Compound; Space group; Theory; Result
Ca2NiSn3; Fmmm; DFT-r2SCAN; "hull distance 107 meV/atom; E_coh 3.57 eV/atom; density of states at the Fermi energy 0.45 per eV per atom; γ_band 6.36 mJ/(mol K²); ρ 5.21 g cm⁻³; formation energy per atom including spin-orbit coupling -0.467 eV/atom"
ZnMgLa2; P4/mmm; DFT-r2SCAN; "hull distance 0.0 meV/atom; E_coh 2.99 eV/atom; density of states at the Fermi energy 0.84 per eV per atom; γ_band 7.92 mJ/(mol K²); ρ 5.29 g cm⁻³"
Sc10As3P3; P-62m; DFT-r2SCAN; "hull distance 22 meV/atom; E_coh 4.96 eV/atom; density of states at the Fermi energy 0.67 per eV per atom; γ_band 25.1 mJ/(mol K²); ρ 4.26 g cm⁻³"
Sr3Rh4Ge4; Immm; DFT-r2SCAN; "hull distance 50 meV/atom; E_coh 4.63 eV/atom; density of states at the Fermi energy 0.41 per eV per atom; γ_band 10.6 mJ/(mol K²); ρ 6.95 g cm⁻³"